DFT results

crystal, space group, functional, unit-cell volume (hexagonal axes) [Å³], number of formula units Z
ScLaO3, R3c, DFT-PBEsol, 395.8, 6